Calculated properties

Formula, Space group, System, Theory, Result
Al6SbAs5, Cm, -, DFT-r2SCAN, minimum optical phonon frequency ω_min at the Γ point (imaginary modes negative) 58.09 cm⁻¹
In3AsS2, Immm, cell parameters taken from Sc3AsS2, DFT-r2SCAN, minimum optical phonon frequency ω_min at the Γ point (imaginary modes negative) 78.39 cm⁻¹
MgCdZnS3, R3m, +1% [11-20] uniaxial strain, DFT-r2SCAN, minimum optical phonon frequency ω_min at the Γ point (imaginary modes negative) 44.88 cm⁻¹; mean high-frequency relative permittivity 4.816; static refractive index n(0) averaged over directions 2.195
K2LaAgI6, P-3m1, -, DFT-HSE06, minimum optical phonon frequency ω_min at the Γ point (imaginary modes negative) -33.37 cm⁻¹
Pt3Au2, P-3m1, -, EAM (force field), minimum optical phonon frequency ω_min at the Γ point (imaginary modes negative) 28.03 cm⁻¹
TiAuAl, F-43m, -, rev-vdW-DF2, minimum optical phonon frequency ω_min at the Γ point (imaginary modes negative) 227.6 cm⁻¹
Hg4Zn3Se2Te5, R3m, ε_biax = +2.4% in the (11-20) plane, Stillinger-Weber (force field), minimum optical phonon frequency ω_min at the Γ point (imaginary modes negative) 19.26 cm⁻¹
GaAl3BAs5, R3m, -, DFT-PBEsol, minimum optical phonon frequency ω_min at the Γ point (imaginary modes negative) 47.54 cm⁻¹
Na2InGaSe4, I-4, at 1.5 GPa, DFT-HSE06, minimum optical phonon frequency ω_min at the Γ point (imaginary modes negative) 52.84 cm⁻¹
Hf2B, R3m, -, DFT-PBEsol, minimum optical phonon frequency ω_min at the Γ point (imaginary modes negative) 39.99 cm⁻¹
W2IrRu, I4/mmm, -, HSE12s, minimum optical phonon frequency ω_min at the Γ point (imaginary modes negative) 130.8 cm⁻¹
TiPdIrAu, I-4m2, -, SevenNet-0 (machine-learned potential), minimum optical phonon frequency ω_min at the Γ point (imaginary modes negative) 84.80 cm⁻¹